Al6GaNAs6 [Imm2, no. 44]; GFN1-xTB (tight binding); unit cell volume 564.0 Å³; number of atoms in the cell 28
AlInN2 [R3m]; GGA-PBEsol; unit cell volume (hexagonal axes) 154.6 Å³; number of atoms in the cell 12
Ga5N4P [Imm2, no. 44]; GFN1-xTB (tight binding); unit cell volume (Z = 2) 294.7 Å³
ordered YSb0.2As0.8 [Immm, no. 71]; GGA-PBEsol; unit cell volume 494.2 Å³; number of atoms in the cell 20; volume per atom 24.71 Å³
Ga4Cd3PtSr2 [P-4m2, no. 115]; HSE; unit cell volume 232.0 Å³; number of formula units Z 1
Pb2K2Ge2O7 [P-3, no. 147]; r²SCAN; unit cell volume 229.4 Å³; number of atoms in the cell 13
CFN [Imm2, no. 44]; r2SCAN+D3(BJ) (remark: doubtful); unit cell volume (6 atoms) 95.62 Å³; volume per atom 15.94 Å³
BaSb5O8 [P4/m, no. 83]; GGA-PBEsol; unit cell volume (14 atoms) 233.7 Å³
Co6NbTi [P-6m2, no. 187]; GGA-PBEsol; unit cell volume 90.05 Å³; number of formula units Z 1
ordered In0.4Ga0.2Al0.4Sb [I-4m2, no. 119]; GGA-PBEsol; unit cell volume (20 atoms) 624.2 Å³
Co2BaSb2 [I4/mmm, no. 139]; HISS (remark: doubtful: it relaxed to a cell whose proportions differ from the given one's by over 8%); unit cell volume 247.3 Å³; number of formula units Z 2
alpha-SnO; GGA-PBEsol; unit cell volume (Z = 2) 68.76 Å³; volume per atom 17.19 Å³
xenotime HoPO4; r²SCAN; unit cell volume (24 atoms) 282.5 Å³
InPdZrLi [F-43m, no. 216]; GGA-PBEsol; unit cell volume (Z = 4) 269.0 Å³
rock salt VO [Fm-3m, no. 225]; GGA-PBEsol (remark: not the ground state; doubtful); unit cell volume (8 atoms) 70.48 Å³
TiZr2GeO8 [Cmmm, no. 65]; MACE-MPA-0 (machine-learned potential); unit cell volume (Z = 2) 282.1 Å³
sinoite (Si2N2O); PET-OMAD-S+D3(BJ) (machine-learned potential); unit cell volume 235.1 Å³; number of atoms in the cell 20; volume per atom 11.76 Å³
ordered Mg0.5Cd0.25Zn0.25Te [R3m, no. 160]; r²SCAN; unit cell volume (hexagonal axes, 24 atoms) 626.9 Å³
YPt5Sn2 [Immm]; r²SCAN; unit cell volume (16 atoms) 305.3 Å³
Ag2ZnSiTe4 [I-42m]; HSE; unit cell volume 482.7 Å³; number of formula units Z 2
ordered Cs0.25Li0.75TaS3 [Im-3, no. 204]; GGA-PBEsol; unit cell volume 776.0 Å³; number of atoms in the cell 40
Sn2Ge2Si3 [R3m, no. 160]; SevenNet-l3i5 (machine-learned potential); unit cell volume (hexagonal axes) 1061 Å³; number of atoms in the cell 42
Cr3Ru [Immm]; r²SCAN; unit cell volume 95.90 Å³; number of formula units Z 2
hcp Mg; GGA-PBE; unit cell volume 45.87 Å³; number of atoms in the cell 2; volume per atom 22.94 Å³